Calculated properties

| compound | space group | theory | result |
|---|---|---|---|
| Tl$_3$Te$_2$S$_4$ | C2/c, #15 | r²SCAN+rVV10 | cell volume V (Z = 4) 1024 Å³; volume per atom 28.45 Å³ |
| baddeleyite-type tantalum oxynitride | - | r²SCAN+D4 | cell volume V 127.3 Å³; number of formula units Z 4 |
| monoclinic Na2AcBiSe4 | #10 | r²SCAN+SOC | cell volume V 230.5 Å³; number of atoms in the cell 8; volume per atom 28.82 Å³ |
| A15 Nb3Pt | Pm-3n | r2SCAN | cell volume V (8 atoms) 138.2 Å³; volume per atom 17.28 Å³ |
| ZnTl$_2$I$_2$Cl$_2$ | P2$_1$, #4 | PBE | cell volume V 523.7 Å³; number of formula units Z 2; volume per atom 37.41 Å³ |
| MoSi2-type CuHf$_2$ | - | SevenNet-l3i5 (machine-learned potential) | cell volume V 112.3 Å³; number of formula units Z 2; volume per atom 18.72 Å³ |
| BiCu$_4$Au$_5$ | P3m1, #156 | BEEF-vdW | cell volume V 185.5 Å³; number of atoms in the cell 10 |
| ordered Ba$_2$Sb$_{0.5}$As$_{0.5}$ | Cmcm, #63 | r²SCAN+SOC | cell volume V 985.4 Å³; number of atoms in the cell 24 |
| Ga2BiSbO8 | Immm | MACE-MPA-0 (machine-learned potential) | cell volume V 283.1 Å³; number of atoms in the cell 24; volume per atom 11.80 Å³ |
| W$_4$V$_5$Ta | P4/mmm, #123 | r2SCAN | cell volume V 146.6 Å³; number of formula units Z 1 |
| Bi$_4$Zn$_3$Ba$_3$ | P2$_1$/m, #11 | r2SCAN | cell volume V (20 atoms) 693.6 Å³ |
| NiPtMo$_2$ | Pmmm, #47 | PBEsol | cell volume V (4 atoms) 55.58 Å³ |